DFT results

Calculations on Zr2N2S (space group #164) (-0.8% uniaxial strain along [0001]) with DFT (PBEsol) yield a theoretical smallest valence-to-conduction band gap at the same k-point of 1.537 eV.